DFT results

Crystal, Symmetry, System, Method, Remark, Result
SnCaNa2STe3, Cm, -, PET-OMat-S (machine-learned potential), -, volume 38.2 Å³/atom
Sr-Ca-Ag compound SrCaAg3, Cmcm, "(010)-oriented surface, 13.9 Å film", r2SCAN+SOC, doubtful: it includes the strain energy of another functional's geometry, surface energy 0.56 J/m2